First-principles data

glassy HfYON (25.7 at.% Hf, 12.6 at.% Y, 44.4 at.% O and 17.3 at.% N) by r²SCAN+rVV10 (remark: a learned potential made the glass) => material density 8.17 g/cm3
non-crystalline Fe–Mo–B–P (71 at.% Fe, 6 at.% Mo, 5 at.% B and 18 at.% P) by DFT (r2SCAN) (remark: a learned potential made the glass) => material density 7.28 g/cm3
cubic rhenium rhodium cobalt silicide ReRhCoSi (F4̄3m) by DFT (r2SCAN) => D_calc 11.73 g/cm3, avg. NN distance r_NN 2.586 Å, unit-cell edge length a 5.972 Å, mean distance between the rhenium site and the 8 closest atoms 2.586 Å
CsTlBa2V2O8 (P3) by DFT (r2SCAN) => D_calc 5.14 g/cm3, E_hull (compound itself excluded from the hull) 75 meV/atom, cohesive energy per atom 5.43 eV atom⁻¹
hexagonal copper niobium oxide Cu₃Nb₂O₆ (P6/mmm), spin-unpolarized by DFT (r2SCAN) => D_calc 4.86 g/cm3, cohesive energy per atom 5.62 eV atom⁻¹, N(E_F) 0.22 per eV per atom
half-Heusler MnNiSb by DFT (r2SCAN) => D_calc 7.65 g/cm3, E_hull (compound itself excluded from the hull) -120 meV/atom, cohesive energy per atom 3.86 eV atom⁻¹, N(E_F) 0.29 per eV per atom [experiment: density 7530 kg/m³ (C1_b half-Heusler)]
Pt2Ge3 (P63/mmc), no spin by DFT (r2SCAN) => D_calc 11.36 g/cm3, cohesive energy per atom 4.95 eV atom⁻¹, N(E_F) 0.332 per eV per atom
glassy SiBON (22.5 at.% Si, 15.6 at.% B, 48.9 at.% O and 13 at.% N) by r²SCAN+rVV10 (remark: a learned potential made the glass) => material density 2.201 g/cm3, Young's modulus E 68.606 GPa, average coordination number of the cations 3.535, bond length averaged over all bonds 1.562 Å, formation energy -2.342 eV atom⁻¹
rhombohedral Fe₄AlGeO₈ (R3) by DFT (r2SCAN) => D_calc 5.20 g/cm3, E_hull (compound itself excluded from the hull) 48 meV/atom, cohesive energy per atom 5.36 eV atom⁻¹
hexagonal Sc₂SiTe (P6₃/mmc) by DFT (r2SCAN) => D_calc 4.40 g/cm3, E_hull (compound itself excluded from the hull) 26 meV/atom, cohesive energy per atom 4.84 eV atom⁻¹, N(E_F) 0.17 per eV per atom
tetragonal Co-Be-Al compound Co₆Be₇Al₃ (P4/mmm) by DFT (r2SCAN) => D_calc 5.46 g/cm3, E_hull (compound itself excluded from the hull) 53 meV/atom, cohesive energy per atom 4.39 eV atom⁻¹, N(E_F) 0.24 per eV per atom
glassy Ge–Sb–Te (19 at.% Ge, 49 at.% Sb and 32 at.% Te) by r²SCAN+rVV10 (remark: a learned potential made the glass) => material density 5.94 g/cm3
RuW3CN3 (Amm2) by DFT (r2SCAN) => D_calc 14.28 g/cm3, avg. NN distance r_NN 2.127 Å, unit-cell edge length a 2.834 Å, cell length b 5.735 Å, unit-cell parameter c 10.11 Å, mean distance between the ruthenium site and the 6 closest atoms 2.274 Å
triclinic MgSb₂(PO₄)₂(OH)₂ (P1) by DFT (r2SCAN) => D_calc 3.73 g/cm3, E_hull (compound itself excluded from the hull) 70 meV/atom, cohesive energy per atom 4.68 eV atom⁻¹
amorphous Si30Te70 oxide by r²SCAN+rVV10 (remark: a learned potential made the glass) => material density 4.76 g/cm3
vacancy-ordered double perovskite Rb₂SnCl₆ by DFT (r2SCAN) => D_calc 3.16 g/cm3, E_hull (compound itself excluded from the hull) -143 meV/atom, cohesive energy per atom 3.15 eV atom⁻¹
glassy Si–Se (18 at.% Si and 82 at.% Se) by r²SCAN+rVV10 (remark: a learned potential made the glass) => material density 3.733 g/cm3, Young's modulus E 11.042 GPa, average coordination number Z 2.360, bond length averaged over all bonds 2.318 Å, formation energy -0.180 eV atom⁻¹
La3RhO7 (Cmcm) by DFT (r2SCAN) => D_calc 6.64 g/cm3, E_hull (compound itself excluded from the hull) 23 meV/atom, cohesive energy per atom 6.19 eV atom⁻¹
corundum-type In2O3 (R-3c) by r²SCAN+U => D_calc 7.23 g/cm3, E_hull (compound itself excluded from the hull) 21 meV/atom [experiment: density 7.31 g/cm³ (rhombohedral)]
tetragonal Fe-Pt-Pd compound Fe₃Pt₂Pd₅ (P4/mmm) by DFT-PBEsol => D_calc 13.07 g/cm3, avg. NN distance r_NN 2.635 Å, unit-cell edge length a 2.696 Å, unit-cell parameter c 19.04 Å, mean distance between the palladium site and the 12 closest atoms 2.696 Å
cubic barium manganese niobium sulfide Ba₂MnNbS₆ (Fm3̄m) by DFT (r2SCAN) => D_calc 4.46 g/cm3
monoclinic cobalt iridium germanide Co₃IrGe₄ (Pm) by DFT (r2SCAN) => D_calc 10.16 g/cm3, avg. NN distance r_NN 2.357 Å, unit-cell edge length a 5.460 Å, cell length b 3.173 Å, unit-cell parameter c 6.220 Å, conventional unit cell angle β 90.47 °
monoclinic zirconium titanium selenide ZrTiSe₄ (P2/m) by r²SCAN+D3(BJ) => D_calc 5.319 g/cm3, avg. NN distance r_NN 2.590 Å, average bond length from Ti to its 6 closest atoms 2.575 Å, average bond length from Zr to its 6 closest atoms 2.668 Å
triclinic SnGeSi₂ (P1̄) by DFT (r2SCAN) => D_calc 4.21 g/cm3, E_hull (compound itself excluded from the hull) 51 meV/atom, cohesive energy per atom 4.07 eV atom⁻¹, N(E_F) 0.09 per eV per atom
glassy silicon aluminum zirconium oxide (Al/(Si+Al+Zr) = 0.29, Zr/(Si+Al+Zr) = 0.21) by r²SCAN+rVV10 (remark: a learned potential made the glass) => material density 3.16 g/cm3
orthorhombic Sc-Ta-Co compound Sc₂TaCo₃ (Cmmm) by DFT (r2SCAN) => D_calc 8.19 g/cm3, E_hull (compound itself excluded from the hull) -10 meV/atom, cohesive energy per atom 5.31 eV atom⁻¹, N(E_F) 0.33 per eV per atom
monoclinic AgIn(SeO₄)₂ (C2/m) by DFT (r2SCAN) => D_calc 4.82 g/cm3, E_hull (compound itself excluded from the hull) 1 meV/atom, cohesive energy per atom 3.64 eV atom⁻¹
In4AlSb4As (Imm2) by DFT (r2SCAN) => D_calc 5.357 g/cm3, avg. NN distance r_NN 2.741 Å, unit-cell edge length a 4.508 Å, cell length b 4.526 Å, unit-cell parameter c 31.85 Å, mean distance between the antimony site and the 4 closest atoms 2.799 Å
cubic zirconium platinum aluminum nitride Zr₃PtAl₂N (Fd3̄m) by DFT-PBEsol => D_calc 8.11 g/cm3, E_hull (compound itself excluded from the hull) -102 meV/atom, N(E_F) 0.41 per eV per atom
Sc2CoNi5B4 (Cmmm) by DFT (r2SCAN) => D_calc 6.558 g/cm3, avg. NN distance r_NN 2.178 Å, unit-cell edge length a 4.788 Å, cell length b 8.357 Å, unit-cell parameter c 6.146 Å, average bond length from Co to its 4 closest atoms 2.051 Å
monoclinic rubidium lead titanium oxide Rb₁₆PbTi₁₅O₄₀ (Cm) by r²SCAN+U => D_calc 4.00 g/cm3, E_hull (compound itself excluded from the hull) 13 meV/atom
tetragonal strontium copper gallium germanide Sr₂Cu₄Ga₃Ge (P4̄m2) by DFT (r2SCAN) => D_calc 6.31 g/cm3